Computed values

IrRu₃Si₄ (R3) by DFT (r2SCAN) => unit cell volume (hexagonal axes, 24 atoms) 316.1 Å³
Ge₃RhV₁₂ (Pmmm) by DFT (r2SCAN) => unit-cell volume (16 atoms) 212.5 Å³
LaRu₂ScSn₂ (P4mm) by r2SCAN+SOC => unit-cell volume 140.3 Å³, number of atoms in the cell 6, volume per atom 23.39 Å³
CuSi₃Sr₃Zn₂ (Cmcm) by DFT (r2SCAN) => unit cell volume (36 atoms) 844.2 Å³
Mo₃Se₇Te₃Ti₂ (P3m1) by r2SCAN+rVV10 => volume of the conventional unit cell 339.6 Å³, number of formula units Z 1
TiZrGe (I4/mmm) by DFT (r2SCAN) => cell volume 219.6 Å³, number of formula units Z 4, volume per atom 18.30 Å³
L12 MnZn3 (Pm-3m) by DFT (r2SCAN) => unit-cell volume (Z = 1) 55.28 Å³, volume per atom 13.82 Å³
Al₄Cu₆Se₁₆Zn₇ (I4̄3m) by DFT (r2SCAN) => volume of the conventional unit cell 1422 Å³, number of formula units Z 2
H₂MgO₂ (Fdd2) by r2SCAN+D3 => conventional cell volume 290.0 Å³, number of atoms in the cell 40
AgZn5AlSn (R3m) by PET-OMat-S (machine-learned potential) => unit cell volume (hexagonal axes) 437.8 Å³, number of formula units Z 3
Bi₃Li₄MgSc (R3m) by r2SCAN+rVV10 => volume of the unit cell (hexagonal axes) 604.8 Å³, number of formula units Z 3
AuCaSb (P6₃mc) by DFT (r2SCAN) => volume of the conventional unit cell (Z = 2) 150.4 Å³
Al₃Ir (P6̄m2) by r2SCAN+rVV10 => volume of the conventional unit cell (Z = 1) 60.12 Å³
As₂Cd₂GePSbSi (P1) by hybrid DFT (HSE06) => unit-cell volume 202.6 Å³, number of formula units Z 1
Sn2Sb2Se5 (Cm) by DFT-PBE => cell volume (18 atoms) 529.2 Å³, volume per atom 29.40 Å³
OSc₃Tl (Pm3̄m) by MACE-MPA-0 (machine-learned potential) => volume of the conventional unit cell (5 atoms) 89.95 Å³, volume per atom 17.99 Å³